Simulation summary

Na4Ti3OsO12 in P21/c by r²SCAN => average volume per atom 10.9 A^3/atom